We ran r²SCAN on the Al–Mg antisite pair in E-Mg3Cr2Al18 (charge: 0) and found that its energy to exchange two nearby atoms is 0.70 eV.

When the Cu–Ti antisite pair in Cu2TiTe3 (No. 12) (charge: 0) is calculated with r²SCAN, the energy to exchange two nearby atoms is 1.48 eV.

When the V–Zn antisite pair in V2Ru3Zn (No. 123) (charge: 0) is calculated with r²SCAN, the energy to exchange two nearby atoms is 0.21 eV.

We ran r²SCAN on the Pt–Si antisite pair in orthorhombic platinum silicide (No. 62) (charge: 0) and found that its energy to exchange two nearby atoms is 2.30 eV.

When the Cu–Li antisite pair in lithium copper vanadate (LiCuVO4) (No. 74) (charge: 0) is calculated with r²SCAN, the energy to exchange two nearby atoms is 0.24 eV.

When the Ni–V antisite pair in VNiP (No. 62) (charge: 0) is calculated with r²SCAN, the energy to exchange two nearby atoms is 1.28 eV.

When Cu and Ru on each other's sites in LaCu3Ru4O12 (Im-3) (charge: 0) is calculated with r²SCAN, the energy to exchange two nearby atoms is 1.48 eV.

When Ca and Sr on each other's sites in Sr2CaZn (P4/mmm) (charge: 0) is calculated with r²SCAN, the energy to exchange two nearby atoms is 0.04 eV.